Calculated properties

1. MnFe4Al3 (P4/mmm): DFT-PBEsol (remark: the magnetic order is undecided) total magnetic moment 0.99 μB per formula unit
2. CoGa3La3Si2 (No. 189): DFT-r2SCAN net moment per formula unit 0.00 μB
3. NaSbTe2 (No. 166): DFT-r2SCAN magnetic moment 0.00 μB/formula unit
4. VRuRh6 (P4/mmm): DFT-r2SCAN magnetic moment 2.2 μB per formula unit
5. lithium calcium germanate (Li2CaGeO4) (No. 121): r2SCAN+rVV10 magnetic moment 0.00 μB/formula unit
6. Ca5Ge2Te2 (No. 64): DFT-r2SCAN total magnetic moment per formula unit 0.00 μB
7. Al4C4Hf (No. 156): DFT-r2SCAN magnetic moment per formula unit 0.00 μB
8. palladium diphosphide (PdP2) (No. 15): r2SCAN+rVV10 magnetic moment 0.00 μB/formula unit
9. Ba2NbO6Rh (No. 63): DFT-r2SCAN magnetic moment 0.00 μB per formula unit
10. Cd5SSe4 (No. 160): DFT-r2SCAN net magnetic moment 0.00 μB per formula unit
11. CaSi2Y (No. 51): DFT-r2SCAN total magnetic moment 0.00 μB per formula unit
12. Al2O5V (No. 63): DFT-r2SCAN (remark: the magnetic order is undecided) net magnetic moment 1.00 μB per formula unit
13. B2GaMo2 (No. 127): DFT-r2SCAN net moment per formula unit 0.00 μB
14. Au2CoInNi (No. 156): DFT-r2SCAN (remark: another spin order may be lower) magnetic moment per formula unit 2.30 μB
15. Cs3P8Ta (No. 140): vdW-DF-cx magnetic moment 0.00 μB per formula unit
16. Ag3Cr (No. 139): mBEEF net magnetic moment 0.00 μB/formula unit
17. BaO6Os2 (No. 12): DFT-r2SCAN total magnetic moment 0.00 μB/formula unit
18. As4OsPd (No. 43): r2SCAN+rVV10 net moment 0.00 μB/formula unit
19. B6TaTi2Zr (No. 38): DFT-r2SCAN magnetic moment 0.00 μB/formula unit
20. NiZn3 (No. 221): DFT-r2SCAN total spin moment 0.00 μB/formula unit
21. Cs2InSb2 (Pnma): r2SCAN+rVV10 net moment per formula unit 0.00 μB
22. BeB2O4 (I-4): DFT-HSE06 total spin moment 0.00 μB per formula unit
23. KTe2Y (No. 166): DFT-HSE06 total spin moment 0.00 μB per formula unit
24. Au3Li (No. 194): DFT-r2SCAN net moment 0.00 μB/formula unit
25. InMn5 (No. 65): vdW-DF-C09 (remark: another spin order may be lower) total spin moment 3.21 μB per formula unit
26. LiS2Sb (No. 141): DFT-PBEsol net moment per formula unit 0.00 μB
27. Be4LaN4Na (No. 97): DFT-HSE06 total spin moment per formula unit 0.00 μB
28. AgAuCoO2 (No. 15): DFT-r2SCAN total magnetic moment 0.00 μB per formula unit
29. AlPdTe2 (No. 10): r2SCAN+rVV10 total magnetization 0.00 μB per formula unit
30. CuLa3O6 (No. 36): DFT-r2SCAN net moment per formula unit 2.0 μB
31. Ge2MnSe4 (No. 166): SOGGA (remark: other calculations of this phase find no net moment) total magnetic moment per formula unit 3.33 μB
32. Hf3ZrCr2Mn6 (R3m): DFT-PBEsol (remark: another spin order may be lower) magnetic moment 3.73 μB/formula unit